Pb₃Te₄Zn (P-43m) by TPSS (remark: doubtful: the cell and its end members may not have kept one structure) => mixing energy relative to ZnTe and PbTe in the F-43m structure 47.34 meV per atom